Simulation summary

Cd2Sc3InO8 [R-3m], -3.6% biaxial strain in the (0001) plane, other dimensions held | DFT (r2SCAN) | static dielectric constant κ 12
ytterbium(111) [Fm-3m] on top of boron nitride (0001) [P63/mmc] | r2SCAN+rVV10 | minimum atom–atom distance between film and substrate 3.89 Å | interface dipole potential step ΔV 0.637 eV
Pt2CeLaSb2 [P3m1, #156] | r2SCAN+rVV10 | mean atomic volume 25 Å³/atom
(1 0 0) ordered SnSe0.75S0.25 surface [Pm, #6], Sn-terminated, with Se beneath, from the bulk band edges | r2SCAN+rVV10 | E_vac − E_VBM 4.5 eV